Computed values

[r2SCAN] α-NbPd3: density of states within about 0.2 eV of the Fermi level = 0.453 states/eV per atom, mean Fermi velocity = 4.745 10⁵ m/s
[r2SCAN] BaCClNS (P2_1/m, #11): elastic constant (C44) = 17.0 GPa, elastic constant (C55) = 13.9 GPa, elastic constant (C66) = 13.7 GPa, elastic constant (C15) = -7.8 GPa, elastic constant (C25) = 0.2 GPa, elastic constant (C35) = 0.5 GPa
[PBE] OsO4 (C2/c): lattice constant a = 10.138 Å, lattice constant b = 5.089 Å, lattice constant c = 9.435 Å, cell angle β = 116.15 degrees
[r2SCAN] Al9Sc2Zn (P4/mmm, #123): absorption of a small sphere in water (400 to 700 nm) = 8.8 μm²/μm³, absorption of a small sphere in water (700 to 1350 nm) = 3.2 μm²/μm³
[r2SCAN] Co2Cr (Cmcm, #63): largest spin moment within a sphere = 1.95 μB
[r2SCAN] K2Mg5Pb3 (I4/mmm, #139): unscreened plasma energy of free electrons = 1.86 eV, least unscreened plasma energy over polarisations = 0.42 eV, lowest plasmon = 9.89 eV, sunlight absorbed by an opaque piece = 48 %, daylight through a 10 nm film = 16 %, width of hyperbolic range = 0.16 eV
[r2SCAN shifted to the HSE06 gap] F12KRh3Tl2 (R-3m, #166): refractive index at long wavelengths = 1.81, electronic permittivity = 3.28, refractive index at 589 nm = 1.87, birefringence at long wavelengths = 0.012, birefringence at 589 nm = 0.040, Abbe number = 16
[r2SCAN shifted to the HSE06 gap] CoGeLiTi (F-43m, #216): refractive index at long wavelengths = 4.19, electronic permittivity = 17.6, refractive index at 589 nm = 5.60, onset of direct absorption at 1 per μm = 2.35 eV, calculated onset above band gap = 0.50 eV, onset of direct absorption at 10 per μm = 2.40 eV
[r2SCAN+rVV10] Br15Os2Y10 (P-1, #2): magnetisation = 0.014 T, spin polarisation at Fermi level = -6 %
[HSE06 with spin–orbit coupling] Se4SnTe (C2/m, #12): undoped Seebeck coefficient (third, 300 K) = -114 μV/K, undoped Seebeck coefficient (third, 600 K) = -19 μV/K, undoped Seebeck coefficient (third, 900 K) = 20 μV/K
[r2SCAN] InSiSr (P6_3/mmc, #194): resistivity times mean free path along worst axis = 50.5 ×10⁻¹⁶ Ω m²
[r2SCAN+U] LiNpBr6 (R-3): sizes of spin moments (with spin-orbit coupling, Np) = 2.33 μB
[optB86b-vdW] Al2Ge2KNa (P4mm, #99), pressure: 6 GPa: volume = 20.7 Å³/atom
[r2SCAN+rVV10] Cl2F4LiRu (P-42_1m, #113): largest spin moment within a sphere = 1.47 μB, best other order less best altermagnet = -39 meV per magnetic atom
[r2SCAN] Ra3EuNb2O9 (P-3m1): calculated whole band gap of the insulating spin = 3.46 eV
[r2SCAN] Ba2O4Y (I4/mmm, #139): formation energy = -2.92 eV/atom
[r2SCAN] InAlP2 (I-42d), P 2p core level, reference: CoP, in space group 62: binding energy from the valence band top = 127.38 eV, binding energy shift = -2.12 eV, initial state part of the shift = -2.67 eV, screening part of the shift = 0.55 eV
[MACE-MPA-0 (machine-learned potential)] InN5Sc2Y2 (C2/m, #12): shear modulus (Hill average) = 119.1 GPa, Young's modulus (Hill average) = 291.1 GPa, highest zone-centre vibration of the computed cell = 581.7 cm⁻¹, energy relative to the Imm2 order = -18.11 meV/atom, Poisson's ratio (Hill average) = 0.222, longitudinal speed of sound in a polycrystal = 7.612 km/s
[r2SCAN+U] CoF5Y (C2/c, #15): distance to the next valence band of its spin = 0.19 eV
[r2SCAN+rVV10] C13H12Cl2O5 (P2_1, #4): calculated band gap = 3.12 eV
[r2SCAN+U+rVV10] Na2CrSnBr6 (P1): electron density of states mass = 5.0 m_e, effective density of conduction states at 300 K = 2.8e+20 per cm³, distance to the next conduction band of its spin = 1.41 eV, hole mass = 3.7 m_e, hole density of states mass = 3.6 m_e, effective density of valence states at 300 K = 1.7e+20 per cm³
[LDA] ScNi2Sb (P63/mmc), (10-10) surface, 3.6 Å film (remark: doubtful: the average over energy may be far from the value at the Fermi level itself, and can even change the other way): density of states within about 0.2 eV of the Fermi level = 0.658 states/eV per atom
[r2SCAN] Al2InMgSr (Imm2, #44): mean Bader charge (Sr) = 1.35 e, mean Bader charge (Mg) = 1.43 e, mean Bader charge (In) = -1.72 e, mean Bader charge (Al) = -0.53 e
[HSE06] RhPdNi2Ge2 (P4mm), neutral Ge vacancy (next to 4 Ni, 1 Pd and 4 Rh), 24-atom cell: density of states within about 0.4 eV of the Fermi level = 0.454 states/eV per atom